DFT results

1. trigonal CsGeSbI6 in P312: r²SCAN+D3(BJ) conventional cell volume (Z = 1) 440.1 Å³
2. rhombohedral Sr2MgN6C6O6 in R-3: DFT-HSE06 conventional cell volume (hexagonal axes) 676.4 Å³, number of formula units Z 3